{"compound": "CaHf8S16", "space_group": "P-3m1", "method": "r²SCAN+rVV10", "volume of the conventional unit cell [Å³]": 570.8, "number of formula units Z": 1, "volume per atom [Å³]": 22.83}
{"compound": "NpPt3Rb2S6", "space_group": "No. 69", "method": "r²SCAN+rVV10", "unit cell volume [Å³]": 2341, "number of atoms in the cell": 96}
{"compound": "LaMnRuGe2", "space_group": "I-4m2", "method": "r²SCAN", "volume of the unit cell [Å³]": 188.4, "number of atoms in the cell": 10, "volume per atom [Å³]": 18.84}
{"compound": "3R-calcium disilicide", "space_group": "No. 166", "method": "PET-OMat-S (machine-learned potential)", "conventional cell volume (hexagonal axes, Z = 3) [Å³]": 203.8}
{"compound": "Ni2PtSc2", "space_group": "No. 127", "method": "r²SCAN", "unit cell volume [Å³]": 154.7, "number of formula units Z": 2}
{"compound": "ordered TiS0.5Se1.5", "space_group": "No. 25", "method": "rVV10", "unit cell volume [Å³]": 264.8, "number of atoms in the cell": 12}
{"compound": "Br2ClK3", "space_group": "No. 164", "method": "r²SCAN", "volume of the unit cell [Å³]": 205.7, "number of atoms in the cell": 6}
{"compound": "C14H12N4", "space_group": "No. 2", "method": "r²SCAN+rVV10", "unit cell volume (Z = 2) [Å³]": 570.6}
{"compound": "AlN3Sc2", "space_group": "No. 164", "method": "GGA-PBEsol", "unit cell volume [Å³]": 61.23, "number of atoms in the cell": 6, "volume per atom [Å³]": 10.21}
{"compound": "OsIr3", "space_group": "Cmmm", "method": "LDA", "cell volume (8 atoms) [Å³]": 110.3, "volume per atom [Å³]": 13.79}
{"compound": "Cu5Sc", "space_group": "No. 216", "method": "PET-MAD-S 1.6 (machine-learned potential)", "cell volume (Z = 4) [Å³]": 314.7}
{"compound": "ReNiAl2", "space_group": "I4/mmm", "method": "r²SCAN", "cell volume [Å³]": 208.5, "number of atoms in the cell": 16}
{"compound": "In31S16Sn16Zr", "space_group": "No. 3", "method": "r²SCAN+rVV10", "cell volume (64 atoms) [Å³]": 1944}
{"compound": "ordered MoS1.5Te0.5", "space_group": "No. 156", "method": "PBE+D3(BJ)", "conventional cell volume (6 atoms) [Å³]": 112.4}
{"compound": "GePb2Sn", "space_group": "No. 166", "method": "GGA-PBEsol", "cell volume (hexagonal axes) [Å³]": 836.1, "number of formula units Z": 6}
{"compound": "ZrNi4Zn", "space_group": "F-43m", "method": "r²SCAN", "unit cell volume [Å³]": 302.4, "number of atoms in the cell": 24, "volume per atom [Å³]": 12.60}
{"compound": "Mg2Nb2O8Sr", "space_group": "No. 160", "method": "SevenNet-l3i5 (machine-learned potential)", "conventional cell volume (hexagonal axes) [Å³]": 560.9, "number of atoms in the cell": 39, "volume per atom [Å³]": 14.38}
{"compound": "CsNaSe", "space_group": "No. 131", "method": "mBEEF", "unit cell volume (6 atoms) [Å³]": 246.3}
{"compound": "Cu2Pt", "space_group": "No. 189", "method": "GGA-PBEsol", "unit cell volume [Å³]": 117.6, "number of formula units Z": 3}
{"compound": "NbSi4V4", "space_group": "No. 87", "method": "GGA-PBEsol", "unit cell volume (Z = 2) [Å³]": 250.4}
{"compound": "ClF2Li", "space_group": "No. 122", "method": "r²SCAN+rVV10", "volume of the unit cell (Z = 8) [Å³]": 472.0}
{"compound": "H2RhY2", "space_group": "No. 139", "method": "r²SCAN", "cell volume V [Å³]": 150.4, "number of formula units Z": 2}
{"compound": "Sr2HfSiO6", "space_group": "Fm-3m", "method": "r²SCAN", "cell volume [Å³]": 463.6, "number of atoms in the cell": 40}
{"compound": "AgCMo6", "space_group": "No. 8", "method": "r²SCAN", "unit-cell volume [Å³]": 2347, "number of formula units Z": 20}
{"compound": "Cu2CdSiSe2Te2", "space_group": "C2", "method": "HISS+SOC", "unit cell volume (16 atoms) [Å³]": 401.9}
{"compound": "CsInSe3", "space_group": "No. 9", "method": "GGA-PBEsol", "volume of the conventional unit cell [Å³]": 692.2, "number of atoms in the cell": 20, "volume per atom [Å³]": 34.61}
{"compound": "AsLuO6Sr2", "space_group": "No. 225", "method": "MACE-MPA-0 (machine-learned potential)", "unit cell volume (Z = 4) [Å³]": 516.2}
{"compound": "Al2InZn2", "space_group": "No. 139", "method": "PET-MAD-S 1.6 (machine-learned potential)", "conventional cell volume (10 atoms) [Å³]": 183.6, "volume per atom [Å³]": 18.36}
{"compound": "FeHf9Mo4", "space_group": "No. 194", "method": "r²SCAN", "cell volume (28 atoms) [Å³]": 545.7, "volume per atom [Å³]": 19.49}
{"compound": "Al2EuPdZn", "space_group": "No. 42", "method": "SevenNet-l3i5 (machine-learned potential)", "unit cell volume (Z = 4) [Å³]": 400.9}
{"compound": "aluminum arsenate (AlAsO4)", "space_group": "No. 65", "method": "r²SCAN+rVV10", "unit cell volume (12 atoms) [Å³]": 106.7}
{"compound": "Al2STe2", "space_group": "No. 44", "method": "SCAN+rVV10", "cell volume V [Å³]": 288.0, "number of atoms in the cell": 10, "volume per atom [Å³]": 28.80}